Calculated properties

## Sc$_2$Pd$_4$Au$_3$ (C2/m)
r²SCAN results
Fermi-level density of states g(E$_F$) in the presence of SOC: 0.47 per eV per atom

## TaRh8 (I4/mmm)
r²SCAN results
Fermi-level density of states g(E$_F$) in the presence of SOC: 0.97 per eV per atom
atomization energy per atom with SOC: 5.77 eV per atom

## Cu4Au (I4/m)
r²SCAN results
Fermi-level density of states g(E$_F$) in the presence of SOC: 0.28 per eV per atom

## IrB (P4/nmm)
r²SCAN results
Fermi-level density of states g(E$_F$) in the presence of SOC: 0.29 per eV per atom
atomization energy per atom with SOC: 6.50 eV per atom